Calculations on Ag4ZnGa5 in C2/m with r2SCAN meta-GGA yield a hull distance of 94 meV per atom, a cohesion energy of 2.64 eV/atom, a total DOS at the Fermi energy of 0.28 per eV per atom, a bare Sommerfeld coefficient of 6.6 mJ/(mol K²) and a volumetric mass density of 7.95 g cm⁻³.

Calculations on Nb2O3 in C2/c with r2SCAN meta-GGA yield a hull distance of 39 meV per atom, a cohesion energy of 6.82 eV/atom, a total DOS at the Fermi energy of 0.22 per eV per atom, a bare Sommerfeld coefficient of 2.60 mJ/(mol K²) and a volumetric mass density of 6.87 g cm⁻³.

With r2SCAN+rVV10, we obtain for Rb4NaCe3S8 in R-3m a hull distance of 14 meV per atom, a cohesion energy of 4.52 eV/atom, a total DOS at the Fermi energy of 0.92 per eV per atom, a bare Sommerfeld coefficient of 34.6 mJ/(mol K²) and a volumetric mass density of 3.81 g cm⁻³.

With r2SCAN meta-GGA, we obtain for Ti8Al2C3N3 in P-3m1 a hull distance of 23 meV per atom, a cohesion energy of 6.38 eV/atom, a total DOS at the Fermi energy of 0.38 per eV per atom, a bare Sommerfeld coefficient of 14.4 mJ/(mol K²) and a volumetric mass density of 4.59 g cm⁻³.

With r2SCAN meta-GGA, we obtain for Th2PaN3 in C2/m a hull distance of 0.0 meV per atom, a cohesion energy of 7.19 eV/atom, a total DOS at the Fermi energy of 0.44 per eV per atom, a bare Sommerfeld coefficient of 6.24 mJ/(mol K²), a volumetric mass density of 12.37 g cm⁻³ and a DFT+SOC formation energy of -1.754 eV/atom.

With r2SCAN meta-GGA, we obtain for Pd3Au4Zn in C2/m a hull distance of 85 meV per atom, a cohesion energy of 3.60 eV/atom, a total DOS at the Fermi energy of 0.36 per eV per atom, a bare Sommerfeld coefficient of 6.72 mJ/(mol K²), a volumetric mass density of 15.17 g cm⁻³ and a DFT+SOC formation energy of -0.172 eV/atom.

With r2SCAN meta-GGA, we obtain for Hf5Ru4Au in P4/mmm a hull distance of 39 meV per atom, a cohesion energy of 6.81 eV/atom, a total DOS at the Fermi energy of 0.32 per eV per atom, a bare Sommerfeld coefficient of 7.4 mJ/(mol K²), a volumetric mass density of 14.26 g cm⁻³ and a DFT+SOC formation energy of -0.782 eV/atom.

Calculations on Ba2SrTe2 in P4/mbm with r2SCAN+rVV10 yield a hull distance of 47 meV per atom, a cohesion energy of 3.93 eV/atom, a total DOS at the Fermi energy of 0.19 per eV per atom, a bare Sommerfeld coefficient of 2.30 mJ/(mol K²), a volumetric mass density of 5.15 g cm⁻³ and a DFT+SOC formation energy of -1.639 eV/atom.

With r2SCAN meta-GGA, we obtain for Ba3Sr4In4 in Immm a hull distance of 48 meV per atom, a cohesion energy of 2.49 eV/atom, a total DOS at the Fermi energy of 0.79 per eV per atom, a bare Sommerfeld coefficient of 20.6 mJ/(mol K²) and a volumetric mass density of 4.34 g cm⁻³.

Calculations on Fe3Pd4Cu in I4/mmm with r2SCAN meta-GGA yield a hull distance of 18 meV per atom, a cohesion energy of 4.41 eV/atom, a total DOS at the Fermi energy of 0.59 per eV per atom, a bare Sommerfeld coefficient of 11.20 mJ/(mol K²) and a volumetric mass density of 10 g cm⁻³.

With r2SCAN+rVV10, we obtain for BaSrSb2As2 in Pm a hull distance of 7 meV per atom, a cohesion energy of 3.57 eV/atom, a total DOS at the Fermi energy of 0.29 per eV per atom, a bare Sommerfeld coefficient of 4.02 mJ/(mol K²), a volumetric mass density of 5.63 g cm⁻³ and a DFT+SOC formation energy of -0.924 eV/atom.

Calculations on Ca2Pd4GaAs3 in P-4m2 with r2SCAN meta-GGA yield a hull distance of 69 meV per atom, a cohesion energy of 4.00 eV/atom, a total DOS at the Fermi energy of 0.51 per eV per atom, a bare Sommerfeld coefficient of 12.0 mJ/(mol K²) and a volumetric mass density of 7.06 g cm⁻³.

Calculations on Sr2AgGa7 in P-4m2 with r2SCAN meta-GGA yield a hull distance of 1 meV per atom, a cohesion energy of 3.09 eV/atom, a total DOS at the Fermi energy of 0.26 per eV per atom, a bare Sommerfeld coefficient of 6.1 mJ/(mol K²) and a volumetric mass density of 6.09 g cm⁻³.

With r2SCAN meta-GGA, we obtain for PtAsO4 in I4_1md a hull distance of 152 meV per atom, a cohesion energy of 4.12 eV/atom, a total DOS at the Fermi energy of 0.26 per eV per atom, a bare Sommerfeld coefficient of 3.60 mJ/(mol K²), a volumetric mass density of 8.55 g cm⁻³ and a DFT+SOC formation energy of -0.810 eV/atom.

Calculations on YScMg in Cmcm with r2SCAN meta-GGA yield a hull distance of 35 meV per atom, a cohesion energy of 3.33 eV/atom, a total DOS at the Fermi energy of 0.81 per eV per atom, a bare Sommerfeld coefficient of 5.70 mJ/(mol K²) and a volumetric mass density of 3.27 g cm⁻³.

With r2SCAN meta-GGA, we obtain for Cu2NiSnS4 in C2 a hull distance of 18 meV per atom, a cohesion energy of 3.88 eV/atom, a total DOS at the Fermi energy of 0.11 per eV per atom, a bare Sommerfeld coefficient of 2.00 mJ/(mol K²), a volumetric mass density of 4.71 g cm⁻³ and a DFT+SOC formation energy of -0.434 eV/atom.

Calculations on PtCuSn2 in P-3m1 with r2SCAN meta-GGA yield a hull distance of 7 meV per atom, a cohesion energy of 4.35 eV/atom, a total DOS at the Fermi energy of 0.34 per eV per atom, a bare Sommerfeld coefficient of 3.16 mJ/(mol K²), a volumetric mass density of 10.56 g cm⁻³ and a DFT+SOC formation energy of -0.305 eV/atom.

Calculations on YCuSi in P4/nmm with r2SCAN meta-GGA yield a hull distance of 56 meV per atom, a cohesion energy of 4.91 eV/atom, a total DOS at the Fermi energy of 0.33 per eV per atom, a bare Sommerfeld coefficient of 2.31 mJ/(mol K²) and a volumetric mass density of 5.45 g cm⁻³.

Calculations on CmIn in P4/mmm with r2SCAN meta-GGA yield a hull distance of 0.0 meV per atom, a cohesion energy of 3.61 eV/atom, a total DOS at the Fermi energy of 0.66 per eV per atom, a bare Sommerfeld coefficient of 1.88 ×10⁻⁴ k_B/K per atom, a volumetric mass density of 11.01 g cm⁻³ and a M_tot of 0.00 μB per formula unit.

With r2SCAN meta-GGA, we obtain for SrMg16Al12 in I-43m a hull distance of 19 meV per atom, a cohesion energy of 2.53 eV/atom, a total DOS at the Fermi energy of 0.34 per eV per atom, a bare Sommerfeld coefficient of 23.2 mJ/(mol K²) and a volumetric mass density of 2.27 g cm⁻³.

Calculations on YNi2In in P6_3/mmc with r2SCAN meta-GGA yield a hull distance of 69 meV per atom, a cohesion energy of 4.35 eV/atom, a total DOS at the Fermi energy of 0.68 per eV per atom, a bare Sommerfeld coefficient of 6.40 mJ/(mol K²) and a volumetric mass density of 7.57 g cm⁻³.

With r2SCAN meta-GGA, we obtain for Sr3Rh2Pd2As4 in P-3m1 a hull distance of 44 meV per atom, a cohesion energy of 4.22 eV/atom, a total DOS at the Fermi energy of 0.44 per eV per atom, a bare Sommerfeld coefficient of 11.4 mJ/(mol K²) and a volumetric mass density of 6.60 g cm⁻³.

With r2SCAN meta-GGA, we obtain for V2Co12P7 in P-6 a hull distance of 19 meV per atom, a cohesion energy of 4.82 eV/atom, a total DOS at the Fermi energy of 0.23 per eV per atom, a bare Sommerfeld coefficient of 11.6 mJ/(mol K²) and a volumetric mass density of 7.34 g cm⁻³.

With r2SCAN meta-GGA, we obtain for Mg2CuGa in P2_1/m a hull distance of 45 meV per atom, a cohesion energy of 2.69 eV/atom, a total DOS at the Fermi energy of 0.30 per eV per atom, a bare Sommerfeld coefficient of 2.80 mJ/(mol K²) and a volumetric mass density of 4.38 g cm⁻³.

Calculations on Ti2CrRh9 in P4/mmm with r2SCAN meta-GGA yield a hull distance of 9 meV per atom, a cohesion energy of 5.64 eV/atom, a total DOS at the Fermi energy of 0.78 per eV per atom, a bare Sommerfeld coefficient of 22.1 mJ/(mol K²) and a volumetric mass density of 10.77 g cm⁻³.

With r2SCAN meta-GGA, we obtain for La3Mg2Sn4 in C2/m a hull distance of 27 meV per atom, a cohesion energy of 3.87 eV/atom, a total DOS at the Fermi energy of 0.42 per eV per atom, a bare Sommerfeld coefficient of 8.91 mJ/(mol K²), a volumetric mass density of 6.00 g cm⁻³ and a DFT+SOC formation energy of -0.733 eV/atom.

With r2SCAN+rVV10, we obtain for Ba2Ni2Ir in R-3m a hull distance of 4 meV per atom, a cohesion energy of 4.51 eV/atom, a total DOS at the Fermi energy of 0.53 per eV per atom, a bare Sommerfeld coefficient of 6.20 mJ/(mol K²), a volumetric mass density of 6.73 g cm⁻³ and a DFT+SOC formation energy of -0.135 eV/atom.

Calculations on Mg2AgZn6 in C2/m with r2SCAN meta-GGA yield a hull distance of 63 meV per atom, a cohesion energy of 1.74 eV/atom, a total DOS at the Fermi energy of 0.22 per eV per atom, a bare Sommerfeld coefficient of 4.68 mJ/(mol K²) and a volumetric mass density of 6.24 g cm⁻³.

Calculations on LiSnI4 in C2/m with r2SCAN+rVV10 yield a hull distance of 35 meV per atom, a cohesion energy of 2.54 eV/atom, a total DOS at the Fermi energy of 0.64 per eV per atom, a bare Sommerfeld coefficient of 9.00 mJ/(mol K²), a volumetric mass density of 4.97 g cm⁻³ and a DFT+SOC formation energy of -0.710 eV/atom.

With r2SCAN meta-GGA, we obtain for TiPdB in Cmcm a hull distance of 75 meV per atom, a cohesion energy of 5.80 eV/atom, a total DOS at the Fermi energy of 0.46 per eV per atom, a bare Sommerfeld coefficient of 3.24 mJ/(mol K²) and a volumetric mass density of 7.68 g cm⁻³.

Calculations on Y6SiSe3S2 in C2/m with r2SCAN meta-GGA yield a hull distance of 0.0 meV per atom, a cohesion energy of 5.56 eV/atom, a total DOS at the Fermi energy of 0.35 per eV per atom, a bare Sommerfeld coefficient of 10.0 mJ/(mol K²) and a volumetric mass density of 5.12 g cm⁻³.

With r2SCAN meta-GGA, we obtain for RuIrZn in I4mm a hull distance of 88 meV per atom, a cohesion energy of 5.05 eV/atom, a total DOS at the Fermi energy of 0.68 per eV per atom, a bare Sommerfeld coefficient of 4.77 mJ/(mol K²), a volumetric mass density of 14.29 g cm⁻³ and a DFT+SOC formation energy of -0.090 eV/atom.